Calculated properties

GaCrS$_{3}$ [Pnma, No. 62] by r²SCAN => rms displacement at 298 K (S, a) 0.098 Å, rms displacement at 298 K (S, b) 0.087 Å, rms displacement at 298 K (S, c) 0.095 Å
Na$_{2}$VBr$_{2}$Cl$_{2}$ [Cmmm, No. 65] by r2SCAN+U+rVV10 => mean electron effective mass 3.80 m_e